When TaNbMn (Imma) is calculated with r2SCAN meta-GGA, the electronic density of states near the Fermi level (within about 0.2 eV) is 0.721 states/eV per atom, the spin polarization near the Fermi level is 46.64 % and the largest atomic spin magnetic moment is 2.256 Bohr magnetons.